Calculations on ScPd5S (P4/mmm) with r2SCAN meta-GGA yield a resistivity times mean free path along worst axis of 21.5 ×10⁻¹⁶ Ω m². Calculations on HfTa2Nb3C6 (P4/mmm) with r2SCAN meta-GGA yield a density of states within about 0.4 eV of the Fermi level of 0.324 states/eV per atom. With r2SCAN meta-GGA, we obtain for Ca2Ni3Cu (R-3m) a resistivity rise at 300 K of 0.36 % per K, a resistivity at 77 K of 3.4 μΩ cm, a resistivity of 8nm wire along best of three axes at 300 K of 32 μΩ cm, a current weighted mean free path at 300 K of 6.8 nm, a Drude lifetime at 300 K of 17 fs and an electronic thermal conductivity by Wiedemann Franz at 300 K of 33 W/(m K). Calculations on Na7TlCl8 (P4/mmm) with r2SCAN+rVV10 yield a density of 2.88 g/cm³, an energy above competing phases of 41 meV/atom and a cohesive energy of 3.29 eV/atom. Calculations on the GaN(11-20) (P6_3mc)/Si3Ge(112) (P-4m2) [diamond structure (110)] interface with r2SCAN+rVV10 with HSE06 band edges yield a valence offset (film less substrate) of -1.88 eV and a conduction offset (film less substrate) of 0.496 eV. Calculations on amorphous Zn49Mg26Al18Ga7 oxide with r2SCAN+rVV10 (remark: a learned potential made the glass) yield a density of 4.43 g/cm³. With r2SCAN meta-GGA, we obtain for La2Cu2Zn15 (R-3m) a quadrupole coupling size (Cu) of 7.18 MHz and a highest NQR line (Cu) of 3.59 MHz. With DFT (PBEsol), we obtain for Sc_Ti (site 4 of 5) in Nb3Ti5C8 (R3m) (dopant: Sc, 6.67%) a density of states within about 0.4 eV of the Fermi level of 0.268 states/eV per atom. Calculations on Y2NiGe3 (Pmm2) with r2SCAN meta-GGA yield a resistivity times mean free path along worst axis of 29.3 ×10⁻¹⁶ Ω m². Calculations on Mg3Au2Zn3 (Cmcm) with r2SCAN meta-GGA yield a mean Bader basin volume (Mg) of 6.5 Å³, a mean Bader basin volume (Au) of 29.4 Å³ and a mean Bader basin volume (Zn) of 20.3 Å³. Calculations on Hf2Nb2CN3 (P4mm) with PET-OMAD-S (machine-learned potential) yield a lowest optical phonon at the zone centre (negative if imaginary) of 103.1 cm⁻¹. Calculations on Sr2BiAlO6 (Fm-3m) with r2SCAN meta-GGA yield a field gradient Vzz (Sr) of 0.00 ×10²¹ V/m², a field gradient Vzz (Bi) of 0.00 ×10²¹ V/m², a field gradient Vzz (Al) of 0.00 ×10²¹ V/m², a field gradient Vzz (O) of 10.1 ×10²¹ V/m², a field gradient's asymmetry (O) of 0.00 and a quadrupole coupling size (O) of 6.28 MHz. With r2SCAN meta-GGA, we obtain for Co5Pt4 (C2/m) a density of 15.10 g/cm³, an energy above competing phases of 63 meV/atom, a cohesive energy of 5.22 eV/atom and a states at Fermi level of 0.74 per eV per atom. With DFT (PBEsol), we obtain for RbAuF6 (R-3m) a volume of 16.9 Å³ per atom. With r2SCAN+rVV10, we obtain for Tl4ScOsO4F4 (Cmmm) a largest atomic moment of 1.25 μB, a magnetisation of 0.00 T and a lead of parallel spins over the best other order of -45 meV per magnetic atom. With HSE06 hybrid DFT, we obtain for the Ge(3d5/2) photoemission peak of olivine Mg2GeO4 a binding energy from the valence band top of 28.20 eV. Calculations on F_S in Hg2CdZnS4 (I-42m) (in the growth limit that most favours this defect) with r2SCAN with HSE06 band edges (remark: further charges may be stable) yield a formation energy with Fermi level in mid gap of 0.39 eV. Calculations on RbLi2AgBr4 (I-42m) with r2SCAN+rVV10 yield a distance to the next valence band of 0.00 eV. Calculations on the (110) face of Mg2PdO4 (Cmmm) (a half-occupied layer of Mg termination above 2 O, from the bulk band edges) with HSE06 hybrid DFT yield a surface ionization energy of 4.61 eV. Calculations on hole carriers in CaSeO4 (Cmce) with r2SCAN+SOC yield a Seebeck coefficient at 900 K (doping 1e+18 per cm³) of 837 μV/K, a Seebeck coefficient at 900 K (doping 1e+19 per cm³) of 638 μV/K, a Seebeck coefficient at 900 K (doping 1e+20 per cm³) of 440 μV/K and a Seebeck coefficient at 900 K (doping 1e+21 per cm³) of 244 μV/K. Calculations on Y(OH)2Cl (P2_1/m) with HSE06 hybrid DFT yield a computed least direct gap of 6.20 eV and a computed band gap with spin-orbit coupling of 6.19 eV. Calculations on Na2WCl6 (P2_1/c) with HSE06 hybrid DFT yield a sizes of the largest moments within atomic spheres (W) of 1.22 μB. Calculations on TiCr2Mn3 (P4/mmm) with r2SCAN meta-GGA yield a plasma frequency of 4.97 eV, a rms Fermi velocity of 4.58 ×10⁵ m/s, a resistivity times mean free path of 9.95 ×10⁻¹⁶ Ω m², a lowest plasma frequency of 4.54 eV, a highest plasma frequency of 5.17 eV and a resistivity times mean free path along best axis of 8.63 ×10⁻¹⁶ Ω m². With r2SCAN meta-GGA, we obtain for Ni2FeSi (P4/mmm) a nearest neighbours (Fe–Si) of 2.48 Å and a nearest neighbours (Ni–Ni) of 2.48 Å. Calculations on CuPtMo2S6 (C2/m) with r2SCAN+rVV10 yield a formation energy of -0.71 eV per atom. Calculations on C2/c Nb2O5(100) on C2/c SnNb2O6(100) with r2SCAN+rVV10 yield a work of separation of 0.495 J/m², a shortest distance across of 2.55 Å and an interface dipole of 0.481 eV. With r2SCAN meta-GGA, we obtain for Hf3Ge2 (P4/mbm) a colour CIELAB (L*) of 74, a colour CIELAB (a*) of -1, a colour CIELAB (b*) of 1 and a colour CIELAB (C*) of 2. Calculations on Ag2Au2In (C2/m) with r2SCAN meta-GGA yield an electrons per atom (filled shells, Ag 4d) of 9.8, a band centre from the Fermi level (filled shells, Ag 4d) of -4.95 eV, an electrons per atom (filled shells, Au 5d) of 9.7, a band centre from the Fermi level (filled shells, Au 5d) of -4.64 eV, an electrons per atom (filled shells, In 5s) of 1.4 and a band centre from the Fermi level (filled shells, In 5s) of -6.02 eV. With r2SCAN+SOC, we obtain for Sc3VO7 (C222_1) a undoped Seebeck coefficient (a, 900 K) of 839 μV/K, a undoped Seebeck coefficient (b, 900 K) of 549 μV/K and a undoped Seebeck coefficient (c, 900 K) of -609 μV/K. Calculations on PtNiAl2 (Pm-3m) with HSE06 hybrid DFT yield a computed band gap of 0.00 eV. With HSE06+SOC, we obtain for conduction-band electrons in TeSe2O6 (P2_1/c) a Seebeck coefficient at 300 K (doping 1e+18 per cm³) of -410 μV/K, a Seebeck coefficient at 300 K (doping 1e+19 per cm³) of -221 μV/K, a Seebeck coefficient at 300 K (doping 1e+20 per cm³) of -92 μV/K and a Seebeck coefficient at 300 K (doping 1e+21 per cm³) of -53 μV/K. With r2SCAN meta-GGA, we obtain for SrLaPd4Sn2 (P-6m2) a plasma frequency of 5.19 eV, a rms Fermi velocity of 6.70 ×10⁵ m/s, a resistivity times mean free path of 13.2 ×10⁻¹⁶ Ω m², a lowest plasma frequency of 2.91 eV, a highest plasma frequency of 6.02 eV and a resistivity times mean free path along best axis of 10.3 ×10⁻¹⁶ Ω m².